DFT-r2SCAN run on intermetallic HfPt₂Au (space group #139), ε_biax = +0.5% in the (001) plane finished: density of states within about 0.2 eV of the Fermi level = 0.273 states/eV per atom, mean Fermi velocity = 7.190 10⁵ m/s, energy relative to the unstrained cell = 0.655 meV/atom, mean in-plane stress, positive in tension = 1.373 GPa